First-principles data

magnesium tantalate in #150, positive charge carriers (holes) by r²SCAN with spin–orbit coupling → maximum S²σ/τ at 300 K 25 ×10¹⁰ W/(m K² s), maximum S²σ/τ at 600 K 27 ×10¹⁰ W/(m K² s), maximum S²σ/τ at 900 K 25 ×10¹⁰ W/(m K² s)
TmIn in #221 by DFT (r2SCAN) → elastic stiffness constant C11 71.5 GPa, elastic stiffness constant C12 60.3 GPa, elastic stiffness constant C44 51.5 GPa
LaFe2C2 in #70 by DFT (r2SCAN) → volume-normalised absorption cross-section of a small spherical particle in water over 400–700 nm 15 μm²/μm³, volume-normalised absorption cross-section of a small spherical particle in water over 700–1350 nm 4.5 μm²/μm³
MgMnAsO6 in P-31c by r²SCAN+U → phonon band centre 409 cm⁻¹, Debye temperature from the mean lattice vibrational frequency 785 K, widest phononic band gap 54 cm⁻¹, E_ZPE 76.1 meV/atom, cv at 298 K 0.643 J/(g K)
YPd4Ge12 in #204 by DFT (r2SCAN) → λ at the reflectance dip 620 nm, reflectance at the dip 56 %
manganese(II) fluorosulfate in #147, two-dimensional (2D) nanosheet, 2 layers by r²SCAN+rVV10 → energy of cleavage 0.20 J m⁻²
Cu3Co3Te2O16 in #1 by r²SCAN+U → CBM effective mass 13.00 m_e
In2Hf2O7 in C2/m by hybrid DFT (HSE06) → mean bond length between the In site and its 6 nearest neighbours 2.212 Å